Computed values

## Fe2Ni3(100) slab (space group C2/m, #12), 10.8 Å thick
GGA-PBEsol results
remark: doubtful: it includes the strain energy of another functional's geometry
surface energy: 2.99 J/m²

## Y2Be2O5 (space group Cc, #9)
r²SCAN results
density: 4.99 g/cm³
energy above competing phases: 72 meV/atom
cohesive energy: 6.74 eV/atom